Computed values

| Formula | Symmetry | Theory | Result |
|---|---|---|---|
| gallium bismuthide | P63/mmc, #194 | PBE | volume of the unit cell (Z = 2) 108.0 Å³; volume per atom 26.99 Å³ |
| gurimite (barium orthovanadate) | - | PBEsol | conventional cell volume (hexagonal axes, Z = 3) 603.2 Å³; volume per atom 15.47 Å³ |
| ordered Hf0.5Ti0.5Si | Pmmm, #47 | PBEsol | unit cell volume 62.22 Å³; number of atoms in the cell 4 |
| Li2GaBS4 | I-4, #82 | HSE06 | unit-cell volume 278.1 Å³; number of formula units Z 2 |
| Zr2Ti2S7Se | Cm | r2SCAN | unit cell volume 532.5 Å³; number of atoms in the cell 24 |
| cubic barium ruthenate | - | r2SCAN | volume of the unit cell (5 atoms) 64.70 Å³; volume per atom 12.94 Å³ |
| 1T-GeS2 | P-3m1 | r2SCAN+rVV10 | conventional cell volume 59.16 Å³; number of atoms in the cell 3 |
| rock-salt gallium nitride | Fm-3m, #225 | SCAN | volume of the conventional unit cell 74.81 Å³; number of atoms in the cell 8 |
| hexagonal yttrium oxide | P-3m1, #164 | PBE | unit cell volume 68.79 Å³; number of formula units Z 1; volume per atom 13.76 Å³ |
| lithium | Im-3m, #229 | r2SCAN | conventional cell volume 42.13 Å³; number of atoms in the cell 2; volume per atom 21.06 Å³ |
| Sc8HfB12N2F | R3m, #160 | r2SCAN | volume of the unit cell (hexagonal axes) 768.2 Å³; number of atoms in the cell 72 |
| B2 iron rhodium | Pm-3m, #221 | r2SCAN | unit cell volume (2 atoms) 26.76 Å³ |
| YSc3Ge4 | Cm, #8 | r2SCAN | unit-cell volume 320.6 Å³; number of atoms in the cell 16 |
| RbAgC2 | P42/mmc | PBEsol | unit cell volume (8 atoms) 212.5 Å³ |
| zinc-blende cadmium selenide | F-43m, #216 | revPBE+D3 | conventional cell volume (Z = 4) 225.7 Å³ |
| Pt2Sb | C2/m, #12 | r2SCAN | volume of the unit cell (12 atoms) 221.0 Å³ |